With r2SCAN+rVV10 shifted to the HSE06 gap, we obtain for LiTlHg2S4 (I-42m) a calculated energy difference ΔE (absorption onset minus band gap) of 0.03 eV, an energy at which direct absorption first reaches 10 per micrometre of 2.36 eV, a linear absorption coefficient (direct transitions, 589 nm) of 8.1 per μm and an ideal PCE at 0.5 μm absorber thickness (direct transitions only) of 32.3 %.
Calculations on Ag3TaS4 (Pmn21) with r2SCAN shifted to the HSE06 gap yield a calculated energy difference ΔE (absorption onset minus band gap) of 0.39 eV, an energy at which direct absorption first reaches 10 per micrometre of 2.92 eV, a linear absorption coefficient (direct transitions, 589 nm) of 0.00 per μm and an ideal PCE at 0.5 μm absorber thickness (direct transitions only) of 6.1 %.
With r2SCAN+rVV10 shifted to the HSE06 gap, we obtain for Tl2TiI4Br2 (C2/m) a calculated energy difference ΔE (absorption onset minus band gap) of 0.25 eV, an energy at which direct absorption first reaches 10 per micrometre of 2.25 eV, a linear absorption coefficient (direct transitions, 589 nm) of 4.7 per μm and an ideal PCE at 0.5 μm absorber thickness (direct transitions only) of 21.8 %.
Calculations on SrFe₄O₈ (P1̄) with r2SCAN+U shifted to the HSE06 gap yield a calculated energy difference ΔE (absorption onset minus band gap) of 0.23 eV, an energy at which direct absorption first reaches 10 per micrometre of 2.98 eV, a linear absorption coefficient (direct transitions, 589 nm) of 1.3 per μm and an ideal PCE at 0.5 μm absorber thickness (direct transitions only) of 21.1 %.